First-principles data

Formula; Symmetry; Functional; Result
Fe₂Co; No. 227; PET-OMat-S (machine-learned potential); "unit cell volume 276.7 Å³; number of atoms in the cell 24; volume per atom 11.53 Å³"
TiWO₄; No. 14; r²SCAN; "volume of the unit cell 256.6 Å³; number of formula units Z 4"